formula, symmetry, functional, result
rhombohedral Ba₃Re₂O₉, No. 166, r2SCAN, "unit-cell volume (hexagonal axes, 42 atoms) 587.2 Å³"
Be2V2GeO7, P-421m, PBE+U, unit-cell volume 257.3 Å³; number of formula units Z 2; volume per atom 10.72 Å³
YOs, P63/mmc, MACE-MPA-0 (machine-learned potential), unit-cell volume (4 atoms) 95.75 Å³
orthorhombic AgCu₂Al, No. 59, PBEsol, unit-cell volume (8 atoms) 107.2 Å³; volume per atom 13.41 Å³
SnGe3Se4, Pmn21, r2SCAN+rVV10, unit-cell volume (16 atoms) 486.2 Å³
monoclinic Cu₆Zn₃Si, No. 11, r2SCAN, unit-cell volume 243.6 Å³; number of formula units Z 2
NaCl-type BaTe, -, PBEsol, unit-cell volume 335.4 Å³; number of atoms in the cell 8
CaLaRu2O6, Fm-3m, PBE, unit-cell volume (40 atoms) 493.4 Å³
orthorhombic Ac₂Ru, No. 62, r2SCAN, unit-cell volume 435.5 Å³; number of formula units Z 4
monoclinic BeMnPCl, No. 8, rev-vdW-DF2, unit-cell volume (Z = 4) 309.5 Å³
orthorhombic MoNiB, No. 62, r2SCAN, unit-cell volume 122.4 Å³; number of atoms in the cell 12; volume per atom 10.20 Å³
CrBe15Si16As32, I-4, r2SCAN, unit-cell volume 2450 Å³; number of atoms in the cell 128; volume per atom 19.14 Å³